Simulation summary

We ran DFT (PBEsol) on In4As3Sb in P3m1 and found that its conventional cell volume (8 atoms) is 238.1 Å³. When SrFeO3 in C2221 is calculated with r²SCAN+U, the conventional cell volume is 483.2 Å³, the number of atoms in the cell is 40 and the volume per atom is 12.08 Å³.